Simulation summary

LiTaO3 [P213], hole transport; HSE06 with spin–orbit coupling; thermopower at 600 K for a doping level of 1e+18 cm⁻³: 855 μV/K; thermopower at 600 K for a doping level of 1e+19 cm⁻³: 657 μV/K; thermopower at 600 K for a doping level of 1e+20 cm⁻³: 459 μV/K; thermopower at 600 K for a doping level of 1e+21 cm⁻³: 260 μV/K
SrSnSe2 [Cm], hole transport; HSE06 with spin–orbit coupling; thermopower at 600 K for a doping level of 1e+18 cm⁻³: 406 μV/K; thermopower at 600 K for a doping level of 1e+19 cm⁻³: 220 μV/K; thermopower at 600 K for a doping level of 1e+20 cm⁻³: 99 μV/K
Ba2Si5N8 [Pmn21], holes; HSE06 with spin–orbit coupling; thermopower at 600 K for a doping level of 1e+18 cm⁻³: 737 μV/K; thermopower at 600 K for a doping level of 1e+19 cm⁻³: 538 μV/K; thermopower at 600 K for a doping level of 1e+20 cm⁻³: 340 μV/K; thermopower at 600 K for a doping level of 1e+21 cm⁻³: 142 μV/K
CsGa7 [R-3m], n-type carriers; r²SCAN with spin–orbit coupling (remark: The undoped crystal's own electrons and holes change the coefficient by 10 μV/K or more up to 10²¹ per cm³ at 300 K, up to 10²¹ at 600 K and up to 10²¹ at 900 K, and the second set's often at heavier doping and lower temperature too. Those values hang on the overlap, and on giving electrons and holes the same relaxation time. r2SCAN can close a real gap. HSE06 gives these bands no gap); thermopower at 600 K for a doping level of 1e+18 cm⁻³: -43 μV/K; thermopower at 600 K for a doping level of 1e+19 cm⁻³: -43 μV/K; thermopower at 600 K for a doping level of 1e+20 cm⁻³: -42 μV/K; thermopower at 600 K for a doping level of 1e+21 cm⁻³: -29 μV/K